Computed values

| Compound | Space group | System | Functional | Remark | Result |
|---|---|---|---|---|---|
| Ca2ScGaS5 | Cmc21 | - | r2SCAN | signs depend on the cell's orientation | Pockels tensor component r42 (electronic part) -0.65 pm/V; Pockels tensor component r13 (electronic part) 0.77 pm/V; Pockels tensor component r51 (electronic part) 0.81 pm/V; Pockels tensor component r23 (electronic part) -0.66 pm/V; Pockels tensor component r33 (electronic part) -0.19 pm/V |
| germanium ditelluride (GeTe2) | P-3m1 | - | optB88-vdW | - | mean density of states in a window of roughly ±0.2 eV centred on EF 0.640 states/eV per atom; mean Fermi speed 10.01 10⁵ m/s |
| Co6Al5Si | Cmmm | (001) surface plane, outermost layer a half layer of Al, subsurface 3 Co | r2SCAN | - | Al surface-atom displacement along the outward normal, referenced to the slab center -0.11 angstrom |
| ordered Ta0.5Nb2.5Ru | I4/mmm | - | r2SCAN | - | ρλ product along the least favorable axis 12.2 ×10⁻¹⁶ Ω m² |